Simulation summary

Calculations on Ba2SrBi2 [Cmc21] (at 600 K) with r²SCAN+rVV10 yield a lattice contribution to the thermal conductivity parallel to a of 0.39 W/mK, a κL along b of 0.30 W/mK and a lattice thermal conductivity along the c axis of 0.31 W/mK.

Calculations on Ir(001) on In2O3(110) (bixbyite structure) with r²SCAN+rVV10 yield an interface spacing of 1.53 angstrom.

Calculations on an orthorhombic PbZrO3 (011)/tetragonal PtS (110) stack with r²SCAN+rVV10 with HSE06 band edges yield a VBO (film − the substrate) of -1.35 eV and a CBO (film − the substrate) of 0.622 eV.

Calculations on spinel Lu2MgSe4 with r²SCAN+rVV10 yield a dNN(Mg–Se) of 2.58 angstrom and a dNN(Lu–Se) of 2.79 angstrom.

With r²SCAN+rVV10, we obtain for the (110) face of Ta3Al [Cmcm] a surface formation energy of 2.6 J/m2.

With PBEsol, we obtain for IrCo11 [P-62m] an average volume per atom of 11 A^3/atom.

With r²SCAN, we obtain for Fe2Ni2Ir [C2/m] a Fermi-level DOS projected onto Fe 3d orbitals (per eV per Fe atom) of 0.54, a Fermi-level DOS projected onto Ni 3d orbitals (per eV per Ni atom) of 0.46 and a Fermi-level DOS projected onto Ir 5d orbitals (per eV per Ir atom) of 0.36.

With r²SCAN+U+rVV10 shifted to the HSE06 gap, we obtain for NiAu2F8 [C2] a refractive index extrapolated to infinite wavelength of 1.74, an optical dielectric constant of 3.01, a n(589 nm) of 1.77, a static electronic birefringence of 0.294, a birefringence at 589 nm of 0.324 and an Abbe number Vd of 28.

Calculations on RhPd3 [I4/mmm] with PET-OMat-S (machine-learned potential) yield a formation energy per atom of 0.1 eV/atom.

With HSE06, we obtain for an Al antisite on the C site in rhombohedral aluminum carbide [R-3m] (site 3a at 0 0 0) (remark: further charges may be stable) a (3+/1+) defect level above the top of the valence band of 0.57 eV, a (3+/1+) defect level below the bottom of the conduction band of 1.58 eV, a (1+/0) defect level above the top of the valence band of 0.74 eV, a (1+/0) defect level below the bottom of the conduction band of 1.42 eV, a (0/1-) defect level above the top of the valence band of 1.03 eV and a (0/1-) defect level below the bottom of the conduction band of 1.13 eV.

With SCAN, we obtain for Y2CS [R3m] a harmonic mean of the directional hole effective masses of 0.429 m_0.

Calculations on Rh2Zn5 [Pbam] with r²SCAN yield an unscreened plasma energy of the conduction electrons of 4.62 eV, a smallest principal value of unscreened ħω_p of 2.89 eV, an energy of the lowest-lying plasmon of 14.07 eV, a solar absorptance of an opaque sample of 46 %, a luminous transmittance T_lum for a 10 nm thin film of 32 % and a width of the photon-energy range with hyperbolic dispersion of 0.14 eV.

Calculations on Zr2Pd9Zn [P4/mmm] with r²SCAN yield a real permittivity ε′ at 633 nm of 17 and an imaginary part of the dielectric function at 633 nm of 39.

With r²SCAN, we obtain for a random alloy of (LuxIn1−x)2Si2O7 (x = 0.9) [C2/m] a mean nearest-neighbor Lu–O bond distance of 2.22 angstrom and a mean nearest-neighbor In–O bond distance of 2.19 angstrom.

With r²SCAN, we obtain for Nb2Se [C2/m] (at 300 K) a cutoff frequency for 50% of the phonon heat transport of 70 cm^-1 and a cutoff frequency for 90% of the phonon heat transport of 150 cm^-1.

Calculations on RbLuO2 [R-3m] with HSE06 (remark: without LO-TO splitting) yield a top zone-centre optical mode of 496 cm^-1.

With MACE-MPA-0 (machine-learned potential), we obtain for Mg4SnSe5 [R-3m] a formation energy per atom of -1.1 eV/atom.

With r²SCAN+rVV10, we obtain for amorphous LaSiZrOx (La:Si:Zr = 64:18:18) (remark: a learned potential made the glass) a density of 5.563 g/cc, an elastic modulus of 82.365 GPa, a mean cation coordination number of 6.253, a mean bond distance of 2.326 angstrom and a formation energy per atom of -3.619 eV/atom.

Calculations on NiCu2Zn3 [P4/mmm] with PET-OMat-S (machine-learned potential) yield an average volume per atom of 13 A^3/atom.

With r²SCAN, we obtain for Al2W3O12 [Pbcn] a formation energy per atom of -2.6 eV/atom.

Calculations on AgGaSeS [Cc] with r²SCAN yield an Ag 4d electron count per atom (filled states) of 9.8, a barycentre of the filled part of the Ag 4d band referenced to the valence band edge Ev of -3.08 eV, a Ga 4s electron count per atom (filled states) of 1.0, a barycentre of the filled part of the Ga 4s band referenced to the valence band edge Ev of -7.81 eV, a Ga 4p electron count per atom (filled states) of 1.7 and a Se 4p electron count per atom (filled states) of 4.6.

With r²SCAN, we obtain for LaNiAuGa2 [P4/nmm] an unscreened plasma energy of the conduction electrons of 4.36 eV, a smallest principal value of unscreened ħω_p of 2.90 eV, an energy of the lowest-lying plasmon of 12.49 eV, a Q_LSP (−ε′/ε″) at 633 nm of 0.43, a solar absorptance of an opaque sample of 37 % and a luminous transmittance T_lum for a 10 nm thin film of 32 %.

Calculations on Ba2CuAgP2 [P-6m2] with r²SCAN+rVV10 yield an absolute value of eQV_zz/h at the copper nucleus of 57.4 MHz, a Cu NQR frequency ν_NQR (highest line) of 28.7 MHz, a principal EFG component Vzz at the Ag site of 27.0 ×10²¹ V/m² and an EFG asymmetry parameter η at the Ag site of 0.00.

With r²SCAN, we obtain for uranium digermanide [Cmmm] (+3% biaxial strain in the (100) plane) a computed band-gap energy of 0.0 eV. In the lab, unstrained UGe2 (orthorhombic, Cmmm) shows a band gap of 0 eV (a metal, no gap).

With PBEsol, we obtain for ScIn2AlN4 [Cmmm] (-3% uniaxial strain along [001], other dimensions held) a computed lowest direct band-gap energy E_dir of 1.177 eV.

Calculations on Pr2Co2Al [Immm] with r²SCAN yield a G-modulus of 22.7 GPa, a Young's modulus E of 61.5 GPa, a Poisson coefficient of 0.35, a density of 6.75 g/cc, an inverse volume compressibility of 69.4 GPa and an elastic anisotropy index Aᵁ of 0.53.

With r²SCAN+U, we obtain for V2SiO5 [Fddd] a net magnetization of 0.0 μ_B/atom.

With r²SCAN+rVV10, we obtain for Ba3Ag2Zn2P4 [P-3m1] a DOS at EF of 0.030 per eV per atom.

With r²SCAN, we obtain for the (011) surface of CoB2 [P21/m] (slab: large) a H2O adsorption energy (r2SCAN) of -0.55 eV, a NH3 adsorption energy (r2SCAN) of -1.36 eV and a H2O adsorption energy minus NH3 adsorption energy with the r2SCAN meta-GGA functional of 0.81 eV.

Calculations on Sc2FePdC [P4/mmm] with r²SCAN yield an intensity reflection coefficient at 450 nm of 41 %, an intensity reflection coefficient at 550 nm of 45 %, an intensity reflection coefficient at 633 nm of 45 % and an intensity reflection coefficient at 650 nm of 46 %.

Calculations on cubic spinel cadmium indate with MACE-MPA-0 (machine-learned potential) yield a lowest zone-center optical phonon frequency (negative if imaginary) of 78.86 cm^-1.

Calculations on a vacancy of B next to interstitial H in cubic BAs [F-43m] with r²SCAN yield a (0/1-) defect level above the top of the valence band of 0.38 eV and a (1-/2-) defect level above the top of the valence band of 0.86 eV.